Computed values

crystal, space group, theory, result
CsNaGd2S4, R-3m, r2SCAN+rVV10, unit cell volume (hexagonal axes) 623.0 Å³; number of formula units Z 3
CsH4, "P6_3/m, No. 176", r²SCAN, unit cell volume (Z = 8) 1176 Å³; volume per atom 29.40 Å³
Li2BiSbS4, Pmma, r²SCAN, unit cell volume 331.5 Å³; number of atoms in the cell 16
In2BPAs2, "I-4m2, No. 119", GGA-PBE, unit cell volume (Z = 2) 275.3 Å³